Computed values

Ca4CuIn12 in Im-3m
functional: r2SCAN
⟨V_Bader⟩(Ca): 15.0 Å^3
⟨V_Bader⟩(Cu): 17.3 Å^3
⟨V_Bader⟩(In): 29.0 Å^3

Y3Si5ON9 in Pbcm
functional: r2SCAN
modulus of rigidity (G): 118 GPa
elastic modulus (E): 291 GPa